DFT results

monoclinic PaCF (space group No. 12); rev-vdW-DF2; cell volume: 169.8 Å³; number of atoms in the cell: 12
monoclinic Rb₄H₄TeSSe₂ (space group No. 8); r2SCAN+D3(BJ)-ATM+SOC; cell volume: 703.9 Å³; number of formula units Z: 2
trigonal YLuN₂ (space group No. 164); PET-MAD-S 1.6 (machine-learned potential); cell volume: 167.2 Å³; number of atoms in the cell: 12
tetragonal NbRu₃Si₂ (space group No. 123); SevenNet-l3i5 (machine-learned potential); cell volume (6 atoms): 84.68 Å³
orthorhombic Pd₂GeSi (space group No. 31); r2SCAN; cell volume (8 atoms): 123.7 Å³; volume per atom: 15.46 Å³
BaCaTiO4 (space group I4mm); PBEsol; cell volume (Z = 2): 193.8 Å³; volume per atom: 13.84 Å³
tetragonal CsBrF (space group No. 139); SG4; cell volume (Z = 4): 369.8 Å³
monoclinic BaLaPd₂P₂ (space group No. 12); r2SCAN; cell volume (12 atoms): 272.7 Å³; volume per atom: 22.73 Å³
orthorhombic SrCaPt₂Cd (space group No. 44); r2SCAN; cell volume (Z = 2): 236.1 Å³
monoclinic YNI (space group No. 12); r2SCAN+rVV10; cell volume: 281.5 Å³; number of atoms in the cell: 12
cubic Rb₃SbTe₄ (space group No. 217); r2SCAN+rVV10; cell volume (16 atoms): 660.0 Å³
CaSrO4 (space group C2/m); r2SCAN+D4; cell volume: 161.2 Å³; number of formula units Z: 2
tetragonal MgHfZrCu (space group No. 99); r2SCAN; cell volume: 78.72 Å³; number of atoms in the cell: 4
hexagonal Co₆AgNi (space group No. 187); EAM (force field); cell volume (Z = 1): 95.81 Å³
cubic Cs₂KSbI₆ (space group No. 225); PBE; cell volume (Z = 4): 2132 Å³
Co2PtAl3 (space group P4/mmm); r2SCAN; cell volume: 74.94 Å³; number of formula units Z: 1; volume per atom: 12.49 Å³